Calculated properties

Within DFT-r2SCAN, SnTi3H2 (No. 40) is found to have a magnetic moment per atom of 0.22 μ_B/atom.
Within r²SCAN+U, V4SrO8 (No. 12) is found to have a magnetic moment per atom of 0.46 μ_B/atom.
Within DFT-r2SCAN, Al2Os2GdB (No. 123) is found to have a magnetic moment per atom of 1.20 μ_B/atom.
ordered CdGa0.5Al0.5AsS (No. 4) was studied in DFT-r2SCAN, where its magnetic moment per atom equals 0.00 μ_B/atom.
BiRuO4 (C2/c) was studied in DFT-r2SCAN, where its magnetic moment per atom equals 0.00 μ_B/atom.
WOTe7Cl5 (No. 54) was studied in r²SCAN+rVV10, where its magnetic moment per atom equals 0.00 μ_B/atom.
Within DFT-r2SCAN, Fe9Ti2Y (No. 127) is found to have a magnetic moment per atom of 1.53 μ_B/atom.
Within DFT-r2SCAN, Mn3Co4Si (I4/mmm) is found to have a magnetic moment per atom of 1.62 μ_B/atom.